First-principles data

## cubic Rb2AgNiF6 [Fm-3m, cubic]
PBE+U results
magnetic moment: 1.0 μB per formula unit

## trigonal CuNb8Si2S16F6 [P3m1, trigonal]
vdW-DF3-opt2 results
total spin moment: 0.00 μB per formula unit

## Cu2TaO4 [Cc]
r2SCAN+rVV10 results
net magnetic moment: 0.13 μB per formula unit

## hexagonal Ga3O3N [P63/m, hexagonal]
DFT-HSE06 results
net moment per formula unit: 0.00 μB

## cubic Sr3PbPo3Te [Pm-3m, cubic]
r2SCAN+rVV10 results
net moment: 0.00 μB/formula unit

## tetragonal Y4TaN5 [I4, tetragonal]
r2SCAN+rVV10 results
net moment per formula unit: 0.00 μB

## orthorhombic Rb2VF7 [Pmmn, orthorhombic]
PBE+U results
total magnetic moment per formula unit: 0.00 μB

## orthorhombic TiAlO3 [Pnma, orthorhombic]
WC results
remark: other calculations of this phase find no net moment
net magnetic moment: 1.00 μB per formula unit

## half-Heusler HfPtSn
DFT-r2SCAN results
net moment: 0.00 μB/formula unit

## orthorhombic Fe3PtPd4Ni4 [Pmm2, orthorhombic]
AM05 results
remark: another spin order may be lower
net magnetic moment: 13.57 μB per formula unit

## cubic NaLi2Sb [Fm-3m, cubic]
DFT-HSE06 results
total magnetic moment: 0.00 μB per formula unit

## NiAs-type RhBi
DFT-r2SCAN results
total magnetic moment: 0.00 μB/formula unit

## tetragonal HgCdZn2S4 [I-42m, tetragonal]
DFT-r2SCAN results
magnetic moment: 0.00 μB/formula unit

## cubic TbTe [Fm-3m, cubic]
DFT-PBE results
remark: 4f moments left out
total magnetic moment: 0.00 μB/formula unit

## triclinic BaMg3GeN4 [P-1, triclinic]
DFT-r2SCAN results
total magnetic moment per formula unit: 0.00 μB

## trigonal SnTe2 [P-3m1, trigonal]
r2SCAN+rVV10 results
magnetic moment: 0.00 μB per formula unit

## rhombohedral GeTiSe3 [R-3, rhombohedral]
r2SCAN+D3(BJ) results
remark: another spin order may be lower
magnetic moment per formula unit: 0.51 μB

## MgNiZnGe [F-43m]
DFT-r2SCAN results
total magnetic moment: 0.00 μB per formula unit

## tetragonal Ba2TeCl3 [I4/mmm, tetragonal]
DFT-PBE results
total spin moment: 0.00 μB/formula unit

## LuCoBe [Pnma]
DFT-r2SCAN results
magnetic moment: 0.00 μB/formula unit

## orthorhombic BaGaH5 [P21212, orthorhombic]
DFT-r2SCAN results
net magnetic moment: 0.00 μB per formula unit

## hexagonal Ta3B2S2 [P-6m2, hexagonal]
DFT-r2SCAN results
magnetic moment: 0.00 μB per formula unit

## La12Y11InO24(O2)12 [Cm]
DFT-r2SCAN results
magnetic moment: 0.00 μB per formula unit

## CoFe [Cmmm]
DFT-r2SCAN results
net magnetic moment: 4.58 μB per formula unit

## tetragonal Li2MnCl4 [I-4, tetragonal]
sX-LDA results
remark: another spin order may be lower
magnetic moment: 5.00 μB/formula unit

## Y6IrO12 [R-3]
DFT-r2SCAN results
remark: other calculations of this phase find no net moment
total spin moment per formula unit: 3.00 μB

## hexagonal PtIn [P63/mmc, hexagonal]
revTPSS results
total magnetic moment per formula unit: 0.00 μB

## rhombohedral Fe3ZnC [R-3m, rhombohedral]
DFT-r2SCAN results
total magnetic moment per formula unit: 0.00 μB

## rhombohedral Ba4Pd11Cd2H2 [R-3m, rhombohedral]
DFT-r2SCAN results
magnetic moment per formula unit: 0.00 μB

## rhombohedral RbPd2Te3 [R-3m, rhombohedral]
DFT-r2SCAN results
magnetic moment: 0.00 μB per formula unit

## NaAlP8 [P-1]
r2SCAN+rVV10 results
net magnetic moment: 0.00 μB per formula unit

## tetragonal Zr3N4 [P4/mmm, tetragonal]
DFT-r2SCAN results
magnetic moment per formula unit: 0.13 μB